DFT results

formula & space group & functional & volume of the unit cell [Å³] & number of atoms in the cell \\
\hline
ordered Hf0.5Ti0.5N & P-6m2 & SCAN & 41.84 & 4 \\